Simulation summary

compound  symmetry  system  measured  functional  result
hexagonal MgAcGeH  #187  temperature: 300  -  self-consistent phonons (a learned potential corrected by r²SCAN, on DFT's structure as the potential relaxed it when warm)  vibrational free energy at 300 K from SCPH with an r2SCAN-corrected potential 11.5 meV/atom; vibrational entropy at 300 K by SCPH in a potential corrected to r2SCAN 112.8 J/(mol K); temperature above which the structure is dynamically stable by SCPH with a machine-learning potential corrected to r2SCAN 0.0 K
SrZn2N2  P-3m1  temperature: 300  -  self-consistent phonons (a learned potential corrected by r²SCAN, on DFT's structure as the potential relaxed it when warm)  vibrational free energy at 300 K from SCPH with an r2SCAN-corrected potential 12.2 meV/atom; vibrational entropy at 300 K by SCPH in a potential corrected to r2SCAN 124.5 J/(mol K); temperature above which the structure is dynamically stable by SCPH with a machine-learning potential corrected to r2SCAN 0.0 K
MgAl2SnAs4  I-4  temperature: 300  -  self-consistent phonons (a learned potential corrected by r²SCAN, on DFT's structure as the potential relaxed it when warm)  vibrational free energy at 300 K from SCPH with an r2SCAN-corrected potential -9.9 meV/atom; vibrational entropy at 300 K by SCPH in a potential corrected to r2SCAN 244.0 J/(mol K); temperature above which the structure is dynamically stable by SCPH with a machine-learning potential corrected to r2SCAN 0.0 K
tetragonal UO6S  #84  temperature: 300  UO6S (phase not stated): standard entropy 154.8 J/(mol K) (298 K)  self-consistent phonons (a learned potential corrected by r²SCAN, on DFT's structure as the potential relaxed it when warm)  vibrational free energy at 300 K from SCPH with an r2SCAN-corrected potential 52.0 meV/atom; vibrational entropy at 300 K by SCPH in a potential corrected to r2SCAN 164.8 J/(mol K); degree of anharmonicity σ at 300 K from SCPH with a machine-learned potential corrected to r2SCAN, neglecting zero-point vibrations 0.26